Computed values

When the Na interstitial in amorphous silicon-nitrogen-oxygen (36.4 at.% Si, 18.2 at.% N and 45.5 at.% O) (averaged over sites) is calculated with HSE06 hybrid DFT (remark: this method failed its lab check in oxides; a learned potential made the glass; HSE06 spreads holes too much in silica; the carrier often lies away from the defect), the transition level above valence band (+1/0) is 4.13 eV and the transition level below conduction band (+1/0) is 1.32 eV. When Hf at the Zr position in amorphous zirconium-oxygen (33.3 at.% Zr and 66.7 at.% O) (averaged over sites) is calculated with HSE06 hybrid DFT (remark: this method failed its lab check; a learned potential made the glass; the carrier often lies away from the defect), the transition level above valence band (+1/0) is 0.90 eV, the transition level below conduction band (+1/0) is 4.31 eV, the transition level above valence band (0/-1) is 4.67 eV and the transition level below conduction band (0/-1) is 0.54 eV.